DFT results

- Y3ScO6 in Cmc21, Sc self-interstitial: HSE (remark: further charges may be stable) triple donor level (3+/2+) above Ev 3.72 eV, triple donor level (3+/2+) below Ec 1.67 eV, double donor level (2+/+) above Ev 4.69 eV, double donor level (2+/+) below Ec 0.71 eV, donor level (+/0) above Ev 4.81 eV, donor ionization energy (+/0) 0.58 eV
- Ru(0001) on ZnTiO3(10−14) (ilmenite structure): r²SCAN+rVV10 (remark: this method failed a lab check: a work of adhesion's change between two substrates) interfacial cleavage energy 1.63 J m-2, work of adhesion (capped at twice the metal surface energy) 1.63 J m-2, contact angle θ 120 deg
- SrAgScTe3 in P21/m: r²SCAN with spin–orbit coupling (remark: The undoped crystal's own electrons and holes change the coefficient by 10 μV/K or more up to 10¹⁸ per cm³ at 600 K and up to 10¹⁹ at 900 K, and the second set's often at heavier doping and lower temperature too. Those values hang on the gap, and on giving electrons and holes the same relaxation time. r2SCAN usually makes a gap too narrow. HSE06 gives these bands a gap of 0.81 eV) Seebeck coefficient S of the undoped material in its most conductive direction at 300 K 170 μV/K, zero-doping Seebeck coefficient at 300 K in the second most conductive principal direction -160 μV/K, zero-doping Seebeck coefficient at 600 K in the second most conductive principal direction -110 μV/K, zero-doping Seebeck coefficient at 900 K in the second most conductive principal direction -79 μV/K
- Li3TlTiSe4 in P-43m: r²SCAN+rVV10 average net Bader charge per Li atom 0.89 e, average net Bader charge per Tl atom 0.64 e, average net Bader charge per Ti atom 1.63 e, average net Bader charge per Se atom -1.23 e
- Ti2V4MoWGe4 in Cm: r²SCAN mean distance d_avg of the 12 nearest atoms from the Ge site 2.787 angstrom
- Si0.0625Ge0.90625Sn0.03125/Si on Si0.5Ge0.5(110): HSE06 with spin–orbit coupling Ec(Si) - Ec(Si0.0625Ge0.90625Sn0.03125) -0.342 eV, Ev(Si0.0625Ge0.90625Sn0.03125) - Ev(Si) 0.824 eV, calculated energy gap of Si0.0625Ge0.90625Sn0.03125 0.493 eV, calculated energy gap of Si 0.975 eV
- Li4FeSbTe2O12 in P1: r²SCAN+U net magnetic moment μ 0.0 μ_B/atom
- rock-salt NaH(001) slab, thickness t = 14.3 Å: r²SCAN+D3(BJ) surface ionization potential 4.4 eV
- Sr2Ca4TeS5 in C2: PET-MAD-S 1.6 (machine-learned potential) E_f -2.4 eV/atom
- CaSc2Pt2 in I4/mmm: r²SCAN occupation n_3d per Sc atom 1.9, DOS-weighted average of E − EF over occupied Sc 3d states -2.40 eV, occupation n_5d per Pt atom 9.1, DOS-weighted average of E − EF over occupied Pt 5d states -3.81 eV
- PdAu12Ag3 in P4/mmm, neutral Au vacancy (site 5 of 5), 32-atom cell, from the pure elements: HSE (remark: doubtful: it includes the strain energy of another functional's geometry) energy of formation 0.6 eV
- Ta3Fe8Ga in P3m1: r²SCAN with spin–orbit coupling anisotropy constant K 1.35 MJ/m³, μ₀H_a 2.9 T, magnetic hardness parameter 1.12, theoretical (BH)_max 269 kJ/m³, total spin magnetisation (μ₀M_spin) 1.16 T